With HSE06, we obtain for a Cu-on-Ge substitution (Cu_Ge) in GST-124 [R3m, rhombohedral] (1 of 4 replaced) (remark: doubtful: it includes the strain energy of another functional's geometry) a substitution energy E_sub of 0.27 eV.
Calculations on Pt2MoSi3 [Pmc2_1, orthorhombic] with r²SCAN (remark: metallic, and in good metals electrons carry most of the heat) yield an electronic heat conductivity λe at 300 K by the Wiedemann–Franz–Lorenz law of 34 W/mK, a ratio of bulk to shear moduli (K/G) of 2.02, a speed of longitudinal sound waves of 5.67 km s⁻¹, a shear wave velocity of 3.10 km s⁻¹, a Debye sound velocity vD of 3.45 km s⁻¹, a θD of 420 K and a theoretical minimum κL of 1.1 W/mK.
With r2SCAN+rVV10, we obtain for Sn2Ca2Se5 [Cmc2_1, orthorhombic] a nearest-neighbour Sn–Se distance of 2.49 Å and a nearest-neighbour Ca–Se distance of 2.96 Å.
Calculations on Ga3ZnPd4Ba2 [P-4m2, tetragonal] with r²SCAN yield an unscreened plasma frequency of 4.64 eV, an RMS Fermi velocity of 6.06 ×10⁵ m/s, a resistivity–mean free path product (ρλ) of 14.5 ×10⁻¹⁶ Ω m², a smallest intraband plasma frequency of 3.57 eV, a maximum plasma frequency of 5.10 eV and a resistivity scaling figure of merit ρλ for the best axis of 11.8 ×10⁻¹⁶ Ω m².
With r²SCAN, we obtain for LaRb2AtO6 [R-3m, rhombohedral] an E_above_hull of 53 meV/atom, a volumetric mass density of 5.39 g cm⁻³ and a formation energy E_f calculated with spin–orbit coupling (SOC) of -1.554 eV per atom.
Calculations on AlFeCuO4 [P4_122, tetragonal] with r2SCAN+U yield a n(Cu 3d) per atom summed over filled states of 9.2, an occupied Cu 3d band center relative to the valence band maximum of -3.77 eV, a n(Fe 3d) per atom summed over filled states of 5.6, an occupied Fe 3d band center relative to the valence band maximum of -6.04 eV, a n(Al 3p) per atom summed over filled states of 0.6 and an occupied Al 3p band center relative to the valence band maximum of -4.63 eV.
With r2SCAN+rVV10 shifted to the HSE06 gap, we obtain for C30H14CuF8O4 [P-1, triclinic] a lowest photon energy with direct absorption coefficient α_dir ≥ 1 μm⁻¹ of 4.08 eV, a calculated absorption onset energy minus bandgap of 0.34 eV, a lowest photon energy with direct absorption coefficient α_dir ≥ 10 μm⁻¹ of 4.58 eV, an α_dir(589 nm) of 0.00 per μm and an ideal solar cell efficiency η (thickness L = 0.5 μm, direct absorption) of 0.0 %.
With HISS, we obtain for BaNbP2 [R-3m] a calculated band-gap energy of 0.00 eV.
Calculations on MgAgYF6 [P4_2nm, tetragonal] with r²SCAN yield an ab-plane effective electron mass of 0.62 m_e and a c-axis electron effective mass of 0.60 m_e.
Calculations on a F-on-O substitution (F_O) in Al3Sr3Ge2SbO14 [P321, trigonal] (Wyckoff position 2d (1/3, 2/3, 0.82)) with DD-RSH-CAM yield a charge-state transition level (-/+) referenced to the VBM of 5.69 eV and a charge-state transition level (-/+) under the CBM of 1.91 eV.
With PET-OMat-S (machine-learned potential), we obtain for PdTa [P4/mmm, tetragonal] a minimum optical phonon frequency ω_min at the Γ point (imaginary modes negative) of 130.0 cm^-1.
With r2SCAN+rVV10, we obtain for C14H16CdCl4N2 [P2_1/c, monoclinic] a nearest-neighbour N–H distance of 1.04 Å, a nearest-neighbour H–C distance of 1.08 Å, a NN C–C separation of 1.35 Å, a nearest-neighbour H–Cl distance of 2.11 Å and a nearest-neighbour Cd–Cl distance of 2.57 Å.
With r2SCAN + SOC, we obtain for aluminium thiophosphate [I222, orthorhombic] a spin splitting ΔEVB of 4 meV and a conduction-band spin splitting Δc of 0.00 meV.
Calculations on thallium bismuth ditelluride [R-3m, rhombohedral] with HSE06 + SOC yield an intrinsic carrier conc. (T = 300 K) of 1.2e+18 cm⁻³, an intrinsic carrier conc. (T = 600 K) of 7.7e+18 cm⁻³ and an intrinsic carrier conc. (T = 900 K) of 2.4e+19 cm⁻³.
With PBEsol, we obtain for PtBaK2O4 [I-4m2, tetragonal] a B0 of 60 GPa.
With vdW-DF3-opt1, we obtain for a thin (100)-oriented layer of NbRb2O3F (thickness ~10 Å, Cs replacing the outermost Rb atoms) an ionisation energy of 3.82 eV.
With HSE06, we obtain for AgYF4 [Pnma, orthorhombic] a calculated band-gap energy of 4.39 eV.
With optB86b-vdW, we obtain for NbW3Co8 [P-4m2] a DOS near EF (about ±0.4 eV) of 1.673 states/eV per atom, a degree of spin polarisation around EF of -8.32 % and a max. atomic spin moment ms of 0.311 μB.
Calculations on RuRhBaO6 [P312, trigonal] (for T = 600 K) with r²SCAN yield a Λ_median of heat-carrying phonons of 5.6 nm, a thermal-conductivity-weighted median phonon group velocity of 2.6 km s⁻¹ and a median phonon lifetime (heat-carrying modes) of 2.9 ps.
Calculations on the Ni/3C-SiC(110) interface with r²SCAN yield a γ_int of 1.66 J m-2.
Calculations on a nanosheet of BiInSnTe4 with vdW-DF-cx (remark: doubtful) yield an electron affinity χ of 4.95 eV.
With HSE06, we obtain for a native N interstitial (N_i) in Ga7BN8 [Cm, monoclinic] (remark: further charges may be stable) a charge-state transition level (2+/3+) referenced to the VBM of 0.25 eV, a charge-state transition level (2+/3+) under the CBM of 3.18 eV, a charge-state transition level (+/2+) referenced to the VBM of 1.07 eV, a charge-state transition level (+/2+) under the CBM of 2.36 eV, a charge-state transition level (0/+) referenced to the VBM of 1.17 eV and a charge-state transition level (0/+) under the CBM of 2.26 eV.
Calculations on Ag6Rh2ScMg7 [I4mm, tetragonal] with PBEsol yield an average volume per atom of 17.1 A^3/atom.
Calculations on ZnPdNiTi [I-4m2, tetragonal] with r²SCAN yield a mean Bader atomic volume of titanium of 9.7 Å3, a mean Bader atomic volume of nickel of 13.7 Å3, a mean Bader atomic volume of palladium of 17.8 Å3 and a mean Bader atomic volume of zinc of 12.5 Å3.
With r2SCAN and HSE06, we obtain for CrCsP2S7 [C2, monoclinic] an effective e33 along the optimum direction of 0.08 C m⁻², a magnitude of the hydrostatic piezoelectric strain constant of 2.3 pC/N, a largest squared electromechanical coupling coefficient for thickness vibration of 0.1 %, a highest e31,f under substrate clamping of 0.23 C m⁻² and an energy-harvesting figure of merit FOM_max of 0.66 GPa.
With r2SCAN+rVV10, we obtain for TiBa2Se4 [P2_1/m, monoclinic] a B0 of 31 GPa.
Calculations on the (100) surface of C18H28Cl4N4O10S2Zn [P-1] (ending in H over H (out of CH2), half a plane of H, C, CH (out of CH2) and H) with r2SCAN+rVV10 yield a perpendicular relaxation of the outermost hydrogen atoms away from the slab's central plane of -0.02 Å.
Calculations on Sc6CAs2 [P21/c] with r²SCAN yield a net magnetization of 0.18 μB per atom.
With r²SCAN, we obtain for Ni3SrB [Imma, orthorhombic] an unscreened plasma frequency of 2.90 eV, an RMS Fermi velocity of 3.51 ×10⁵ m/s, a resistivity–mean free path product (ρλ) of 21.9 ×10⁻¹⁶ Ω m², a smallest intraband plasma frequency of 2.67 eV, a maximum plasma frequency of 3.28 eV and a resistivity scaling figure of merit ρλ for the best axis of 19.7 ×10⁻¹⁶ Ω m².
With r²SCAN, we obtain for GaRhMnTi [I-4m2, tetragonal] an unsigned quadrupole coupling constant (QCC) of Mn of 2.46 MHz, a highest nuclear quadrupole resonance frequency of manganese of 0.737 MHz, an electric field gradient Vzz at Rh of 0.57 ×10²¹ V/m², a Rh-site field-gradient asymmetry parameter of 0.00, an electric field gradient Vzz at Ga of -1.51 ×10²¹ V/m² and a Ga-site field-gradient asymmetry parameter of 0.13.
With TASK, we obtain for SnSb3 [R-3m] (+1% uniaxial strain along [11-20]) a DOS near EF (about ±0.2 eV) of 0.252 states/eV per atom.
Calculations on caesium azide [R-3m, rhombohedral] with HSE06+BSE yield a binding energy of the lowest zero-momentum exciton of 3.497 eV and an E_opt (first bright exciton) of 3.941 eV.